Computed values

| formula | symmetry | system | expt. | theory | remark | result |
|---|---|---|---|---|---|---|
| In3Se4 | R-3m | Co substituting for In (3-fold site), 1 in 12 | - | PBEsol+DMFT | - | long-time d-shell moment in the paramagnet (maximum over sites) 1.948 Bohr magnetons; largest unscreened (instantaneous) d-shell local moment 2.067 Bohr magnetons |
| CaIn₂S₄ (calcium indium sulfide) | Cccm, no. 66 | indium self-interstitial, in the growth that favours it most | - | r²SCAN with HSE06 band edges | further charges may be stable | E_f(q = +3, EF = E_VBM) -2.14 eV; E_f(q = +2, EF = E_VBM) -1.51 eV; E_f(q = +1, EF = E_VBM) -0.84 eV; E_f(q = 0, EF = E_VBM) 2.24 eV |
| CdZnS2 | I-42d | - | - | DFT (r2SCAN) | - | maximum thickness-shear electromechanical coupling coefficient k² 2.0 %; maximum e31,f of a clamped film 0.25 C m⁻²; maximum piezoelectric energy-harvesting figure of merit (FOM) 0.79 GPa |
| ScTaO₄(111̄)/TaON(111) heterointerface | - | - | - | r²SCAN+rVV10 with HSE06 band edges | - | barrier height for holes going from ScTaO₄ to TaON -1.32 eV; barrier height for electrons going from TaON to ScTaO₄ 1.40 eV |
| K2SnBr6 | I4/m | - | K2SnBr6 (phase not stated): formation enthalpy -1218 kJ/mol, or -1.4026 eV/atom (298 K) | LAK | - | formation energy per atom -1.5 eV per atom |
| AlBi₂BrCl₄Se₂ | P1̄, no. 2 | - | - | hybrid DFT (HSE06) | - | calculated smallest direct band-gap energy Eg,dir 2.32 eV; calculated band gap including spin-orbit coupling 1.12 eV; calculated SOC-corrected minimum direct gap 1.62 eV |
| C₅Cl₅N | Pc, no. 7 | - | - | r²SCAN+rVV10 shifted to the HSE06 gap | - | zero-frequency electronic refractive index 1.87; optical dielectric constant 3.51; index of refraction at 589 nm 1.93; double refraction at long wavelengths 0.297; refractive-index anisotropy at 589 nm 0.335; Abbe number (νd) 21 |
| InGaAs₂(001) [zincblende (100)]/Sc₂O₂S(0001) heterointerface | - | - | - | r²SCAN+rVV10 with HSE06 band edges | - | barrier height for holes going from InGaAs₂ to Sc₂O₂S 1.86 eV; barrier height for electrons going from Sc₂O₂S to InGaAs₂ -0.819 eV |
| CaCu₂P₂ (100) surface | P4/nmm, no. 129 | 4.0 Å film | - | MACE-MPA-0 (machine-learned potential) | - | surface energy per unit area 0.8 J/m^2 |
| W3VC4 | Amm2 | - | - | DFT (r2SCAN) | - | mass per unit volume 13.32 g/cm3; nearest-neighbor distance averaged over all atoms 2.169 Å; cell parameter a 2.897 Å; b-axis length 5.594 Å; unit-cell parameter c 10.01 Å; average nearest-neighbor distance at the 6-coordinate V site 2.169 Å |
| HfPd9Bi2 | P4/mmm | neutral Bi-on-Pd antisite (site 1 of 4), 24-atom cell | - | DFT-PBEsol | - | mean density of states in a window of roughly ±0.4 eV centred on EF 0.698 states/eV per atom |
| güggenite (Cu₂MgO₃) | - | - | - | HSE06, on the structure from r²SCAN+U+rVV10 | - | optical dielectric constant 4.78 |